Calculated properties

When Ce3Pd6Sb5 (Pmmn) is calculated with r2SCAN, the highest spin moment in any atom-centred sphere is 0.99 μ_B.
When FeCo3Al4 (No. 123) is calculated with r2SCAN, the highest spin moment in any atom-centred sphere is 2.07 μ_B.
We ran r2SCAN on Sc2Fe2B2C (C2/m) and found that its highest spin moment in any atom-centred sphere is 0.26 μ_B.
When FeRh12Ir3 (No. 123) is calculated with r2SCAN, the highest spin moment in any atom-centred sphere is 3.39 μ_B.